formula & symmetry & functional & result \\
\hline
orthorhombic K2ReOCl5 (potassium oxopentachlororhenate(V)) & Pnma & r2SCAN+rVV10 & absolute value of the nuclear quadrupole coupling constant of rhenium 1464 MHz; highest Re NQR frequency 439 MHz; oxygen electric field gradient (V_zz) -6.96 ×10²¹ V/m²; (V_xx − V_yy)/V_zz at the O site 0.02; absolute value of the nuclear quadrupole coupling constant of oxygen 4.31 MHz; highest O NQR frequency 1.29 MHz \\
trigonal CsSbTeO6 & P312 & r²SCAN & absolute value of the nuclear quadrupole coupling constant of oxygen 6.82 MHz; highest O NQR frequency 1.85 MHz \\
monoclinic Na2Cu2PuSe4 & C2/m & r²SCAN & absolute value of the nuclear quadrupole coupling constant of copper 6.09 MHz; highest Cu NQR frequency 3.27 MHz \\
tetragonal CoTaWO6 & P4_2nm & r2SCAN+U & absolute value of the nuclear quadrupole coupling constant of tantalum 1554 MHz; highest Ta NQR frequency 299 MHz; tungsten electric field gradient (V_zz) -6.65 ×10²¹ V/m²; (V_xx − V_yy)/V_zz at the W site 0.42 \\
orthorhombic Mn2Pt5Ge & Pbam & r²SCAN & absolute value of the nuclear quadrupole coupling constant of germanium 32.4 MHz; highest Ge NQR frequency 5.39 MHz \\
monoclinic KMnNpSe3 & P2_1/m & r2SCAN+rVV10 & absolute value of the nuclear quadrupole coupling constant of manganese 18.9 MHz; highest Mn NQR frequency 5.27 MHz \\
monoclinic YCu2As2O4Se2 & C2/m & r²SCAN & absolute value of the nuclear quadrupole coupling constant of oxygen 5.04 MHz; highest O NQR frequency 1.44 MHz; selenium electric field gradient (V_zz) 3.81 ×10²¹ V/m²; (V_xx − V_yy)/V_zz at the Se site 0.94 \\